- monoclinic HfMo4O16Zr (space group C2/m, monoclinic), +2% uniaxial strain along [100]: DFT-HSE06 theoretical lowest direct bandgap 4.318 eV